Q: What does DFT (r2SCAN) give for Y3Mg3CuAuAl [P-6]?
A: The worst-axis ρ_0λ is 70.6 ×10⁻¹⁶ Ω m².

Q: What does DFT (r2SCAN) give for orthorhombic Hf4IrCu [Cmmm, orthorhombic]?
A: The worst-axis ρ_0λ is 22.7 ×10⁻¹⁶ Ω m².